Q: What does r2SCAN give for Al2TeSe4 (I4/m) (-1% uniaxial strain along [110])?
A: The lowest optical phonon frequency at Γ (imaginary shown as negative) is 90.65 1/cm, the average high-frequency dielectric constant is 7.657 and the n_∞ (orientational average) is 2.767.

Q: What does r2SCAN give for Ti2Sr5N6 (C2/c)?
A: The E(VB) − E(VB−1) is 0.00 eV.

Task: estimate the HSE06 result for the (12-30) surface plane of actinium chloride (P6_3/m) (terminated by Cl over Cl, Ac and 2 Cl, from the bulk band edges).
Answer: valence band maximum below the vacuum level 8.72 eV

Task: estimate the r²SCAN+rVV10 result for Al(001) on CaF2(110) (fluorite structure).
Answer: interface spacing 2.34 Å